ordered Ta₀.₅Nb₀.₅Te₄(100) surface (P422, no. 89), film thickness 19.4 Å by RPBE => work function φ 4.62 eV
2H-MoTe2 (P63/mmc) by r2SCAN+rVV10 => CBM effective mass 0.56 m₀